{"formula": "SnBe3Te4", "sg": "Pm", "xc": "r2SCAN+rVV10", "total spin moment [μB/formula unit]": 0.00}
{"formula": "cubic BiK3", "sg": "Fm-3m", "xc": "r2SCAN+rVV10", "total spin moment [μB/formula unit]": 0.00}
{"formula": "FeCr2Te4", "sg": "C2/m", "xc": "DFT (r2SCAN)", "total spin moment [μB/formula unit]": 9.77}
{"formula": "Na2MnCr2O6", "sg": "C2/m", "xc": "r2SCAN+U", "remark": "the magnetic order is undecided", "total spin moment [μB/formula unit]": 3.00}
{"formula": "AgSrBa4", "sg": "P21/m", "xc": "DFT (r2SCAN)", "total spin moment [μB/formula unit]": 0.84}
{"formula": "ZrRhBi", "sg": "F-43m", "xc": "r2SCAN+D4", "total spin moment [μB/formula unit]": 0.00}
{"formula": "PtZnGe", "sg": "F-43m", "xc": "DFT (r2SCAN)", "total spin moment [μB/formula unit]": 0.00}
{"formula": "Ga2AuCo3", "sg": "Pmma", "xc": "DFT (r2SCAN)", "remark": "the magnetic order is undecided", "total spin moment [μB/formula unit]": 4.7}
{"formula": "Pd2BaF8", "sg": "C2/m", "xc": "DFT (r2SCAN)", "total spin moment [μB/formula unit]": 0.00}
{"formula": "ReAu2Br2Cl4", "sg": "P21212", "xc": "r2SCAN+rVV10", "total spin moment [μB/formula unit]": 0.00}
{"formula": "CoPd3", "sg": "P4/mmm", "xc": "DFT-PBEsol", "total spin moment [μB/formula unit]": 2.89}
{"formula": "TaCuO3", "sg": "R-3c", "xc": "r2SCAN+U", "total spin moment [μB/formula unit]": 0.00}